Calculated properties

| Compound | Symmetry | Functional | Result |
|---|---|---|---|
| Lu-Pd-Ga compound Lu2PdGa8 | P4/mmm, #123 | BLYP | cell volume (Z = 1) 221.6 Å³ |
| ZrV4Mn5 | P4/mmm | r²SCAN | unit cell volume (Z = 1) 144.7 Å³ |
| α-Bi2O2(SeO3) | Aem2 | r²SCAN+rVV10 | volume of the conventional unit cell 1007 Å³; number of formula units Z 8 |
| Al-Cu compound AlCu | P-1, #2 | PET-MAD-S 1.6 (machine-learned potential) | unit cell volume 136.8 Å³; number of atoms in the cell 10; volume per atom 13.68 Å³ |
| BaI4O12Pd | P1, #1 | HSEsol | unit cell volume 290.3 Å³; number of atoms in the cell 18 |
| K3La2Ir2O12 | P-4 | r²SCAN | unit cell volume 305.1 Å³; number of formula units Z 1; volume per atom 16.06 Å³ |
| Ta-Nb-Ru compound TaNbRu6 | P4/mmm, #123 | GGA-PBEsol | unit-cell volume 114.4 Å³; number of formula units Z 1 |
| C3Mg2O3Ti4 | P-3m1, #164 | r²SCAN | unit cell volume 118.8 Å³; number of atoms in the cell 12; volume per atom 9.900 Å³ |
| O2Si | P1, #1 | MACE-MPA-0 (machine-learned potential) | unit-cell volume (12 atoms) 210.5 Å³ |
| Ru-Co-Ni compound RuCo2Ni | P3m1, #156 | MACE-MPA-0 (machine-learned potential) | cell volume V 47.22 Å³; number of formula units Z 1; volume per atom 11.80 Å³ |
| Ca-Pt-Ga compound CaPtGa3 | I4mm, #107 | r²SCAN+rVV10 | volume of the conventional unit cell 190.5 Å³; number of atoms in the cell 10 |
| Al | - | r²SCAN | unit cell volume 63.71 Å³; number of atoms in the cell 4 |
| MgS2 (magnesium sulfide) | R-3m, #166 | PET-OMAD-S (machine-learned potential) | unit cell volume (hexagonal axes) 181.7 Å³; number of atoms in the cell 9 |
| Sc6SbSe4 | C2/m | r²SCAN | unit cell volume 490.4 Å³; number of formula units Z 2; volume per atom 22.29 Å³ |
| tetragonal Na3PS4 | P-421c | r²SCAN | unit cell volume 341.1 Å³; number of formula units Z 2 |
| Ti-Nb-Ru compound TiNbRu2 | P4/mmm, #123 | GGA-PBEsol | unit cell volume 58.96 Å³; number of atoms in the cell 4 |
| Cd2PoS | I-42d, #122 | r²SCAN-L | volume of the unit cell (16 atoms) 504.5 Å³ |
| LaAlGe2 | P-3m1 | PET-MAD-S 1.6 (machine-learned potential) | unit-cell volume (8 atoms) 183.0 Å³ |
| GeSSe4W2 | P3m1, #156 | r²SCAN | unit cell volume (Z = 1) 179.7 Å³ |
| In3AlPAs3 | Pm | GGA-PBE | conventional cell volume (8 atoms) 218.9 Å³ |
| TiNF | P4/nmm | r²SCAN+rVV10 | cell volume V 67.26 Å³; number of atoms in the cell 6 |
| SSe2Zn3 | Cmc2_1, #36 | r²SCAN+rVV10 | conventional cell volume 512.9 Å³; number of atoms in the cell 24; volume per atom 21.37 Å³ |
| BaMgTe2 (barium magnesium telluride) | R-3m, #166 | GGA-PBEsol | unit cell volume (hexagonal axes, 12 atoms) 397.7 Å³ |
| Gd2Ru4Ge5 (gadolinium ruthenium germanide) | Cmcm, #63 | PBE+U | unit cell volume 851.8 Å³; number of formula units Z 4; volume per atom 19.36 Å³ |
| LiNbSe3 | R-3c | PET-OMAD-S (machine-learned potential) | unit cell volume (hexagonal axes) 659.1 Å³; number of atoms in the cell 30 |
| LiPaN2 (lithium protactinium nitride) | Fm-3m, #225 | r²SCAN | unit cell volume (Z = 4) 171.8 Å³ |
| PSeU | P4/nmm, #129 | r²SCAN | unit-cell volume 130.6 Å³; number of formula units Z 2 |
| Fr2BeH4 | Pnma | r²SCAN | volume of the unit cell (28 atoms) 578.2 Å³ |
| Rb2SrNb6Cl18 (rubidium strontium niobium chloride) | R-3, #148 | r²SCAN+rVV10 | cell volume (hexagonal axes, 81 atoms) 1965 Å³ |
| Ag2BiIn4SbTe4 | C222, #21 | BEEF-vdW | unit cell volume (Z = 2) 895.8 Å³ |
| CaSc2O4 (calcium scandium oxide) | Fd-3m, #227 | r²SCAN | conventional cell volume 745.6 Å³; number of atoms in the cell 56 |
| K2Na4MnO5 | Cmcm | PBE+U | cell volume V (48 atoms) 716.2 Å³ |